DFT results

When Ti3V3C2N4 [C2/m] is calculated with PBE, the unit-cell volume (Z = 2) is 224.1 Å³.
We ran HSE06 on Cd₂MnS₃ [P6₃mc, #186] (remark: not the ground state) and found that its unit-cell volume (12 atoms) is 294.7 Å³.
When BaSrTi₂Te₆ [P6̄m2, #187] is calculated with PBE, the unit-cell volume is 318.5 Å³ and the number of formula units Z is 1.
We ran PBEsol on wadsleyite (magnesium orthosilicate) and found that its unit-cell volume is 540.9 Å³, its number of formula units Z is 8 and its volume per atom is 9.658 Å³.
When VSnPtSe₆ [P3m1, #156] is calculated with rev-vdW-DF2, the unit-cell volume (9 atoms) is 202.7 Å³ and the volume per atom is 22.52 Å³.
We ran r²SCAN on ZrW₃N₄ [Pm3̄m, #221] and found that its unit-cell volume (8 atoms) is 84.72 Å³.
When Ti₃GeO₈ [Immm, #71] is calculated with PBE, the unit-cell volume (24 atoms) is 251.2 Å³ and the volume per atom is 10.47 Å³.
When ScPt₂Sn [Fm3̄m, #225] is calculated with r²SCAN, the unit-cell volume is 283.5 Å³ and the number of atoms in the cell is 16.
When MgAuSb [F-43m] is calculated with TM, the unit-cell volume is 266.3 Å³ and the number of atoms in the cell is 12.
We ran r²SCAN on ordered AlP₀.₄As₀.₄Sb₀.₂ [R3m, #160] and found that its unit-cell volume (hexagonal axes) is 693.4 Å³, its number of atoms in the cell is 30 and its volume per atom is 23.11 Å³.
We ran r²SCAN on Ta₃AgAu [Cm, #8] and found that its unit-cell volume (30 atoms) is 525.8 Å³.
We ran r²SCAN on Lu₆AlGaO₁₂ [R3̄, #148] and found that its unit-cell volume (hexagonal axes) is 752.6 Å³, its number of formula units Z is 3 and its volume per atom is 12.54 Å³.
When BaMnCoAs₂ [I4̄m2, #119] is calculated with SevenNet-0 (machine-learned potential), the unit-cell volume (10 atoms) is 205.5 Å³.
When TaNbAu8 [P4/m] is calculated with r²SCAN, the unit-cell volume is 173.5 Å³, the number of atoms in the cell is 10 and the volume per atom is 17.35 Å³.
When HfZrV4Mo2C6 [Pm] is calculated with PET-OMat-S (machine-learned potential), the unit-cell volume is 158.7 Å³ and the number of formula units Z is 1.
When C8H2N10O9 [Fdd2] is calculated with r2SCAN+rVV10, the unit-cell volume (Z = 8) is 2638 Å³ and the volume per atom is 11.37 Å³.
We ran MACE-MPA-0 (machine-learned potential) on Mn₂Ni₃ [I4/mmm, #139] (remark: not the ground state; doubtful: it relaxed to a cell whose proportions differ from the given one's by over 8%) and found that its unit-cell volume (10 atoms) is 120.9 Å³ and its volume per atom is 12.09 Å³.
We ran PBE+D2 on LiPd [P6̄m2, #187] and found that its unit-cell volume is 26.60 Å³ and its number of atoms in the cell is 2.
We ran r2SCAN+rVV10 on CaLa₂Os₂Be₂ [I4/mmm, #139] and found that its unit-cell volume (14 atoms) is 337.8 Å³.
When ScPtZn [P6̄2m, #189] is calculated with r2SCAN+D3(BJ)-ATM, the unit-cell volume (9 atoms) is 153.9 Å³.
We ran MACE-MPA-0 (machine-learned potential) on YLu2TaO7 [Cmcm] and found that its unit-cell volume is 569.9 Å³ and its number of formula units Z is 4.
When ordered Sn₀.₅Si₀.₅O₂ [P3̄m1, #164] is calculated with PBEsol, the unit-cell volume (12 atoms) is 263.1 Å³.
When ordered Zn₀.₆Cd₀.₂Hg₀.₂Se₀.₂Te₀.₈ [Pm, #6] is calculated with PET-OMat-S (machine-learned potential), the unit-cell volume is 621.4 Å³, the number of atoms in the cell is 20 and the volume per atom is 31.07 Å³.
We ran r²SCAN on Sn₃PbGe₂Si₂ [C2, #5] and found that its unit-cell volume (Z = 2) is 453.6 Å³.
When VO(PO4) [P4/n] is calculated with r2SCAN+U, the unit-cell volume is 159.5 Å³, the number of formula units Z is 2 and the volume per atom is 11.39 Å³.
We ran r²SCAN on ThMo₆As₂S₆ [R3̄, #148] and found that its unit-cell volume (hexagonal axes, 45 atoms) is 845.5 Å³.
When NiPtAl₂ [P4/mmm, #123] is calculated with HSE06, the unit-cell volume is 52.84 Å³ and the number of atoms in the cell is 4.
When NbSe (niobium monoselenide) [P6̄m2, #187] is calculated with SevenNet-l3i5 (machine-learned potential), the unit-cell volume (2 atoms) is 37.28 Å³.
When Mg₆Ag₂Ga [P3̄m1, #164] is calculated with PBEsol, the unit-cell volume (Z = 1) is 172.7 Å³.
When Mg2ZnN2 [P-3m1] is calculated with r²SCAN, the unit-cell volume (5 atoms) is 56.20 Å³.
We ran r²SCAN on Ca5Ge4 [C2/m] and found that its unit-cell volume (Z = 2) is 462.2 Å³ and its volume per atom is 25.68 Å³.
We ran PET-OMAD-S+D3(BJ) (machine-learned potential) on CH₄ (methane) [I4̄3m, #217] and found that its unit-cell volume is 89.27 Å³ and its number of atoms in the cell is 10.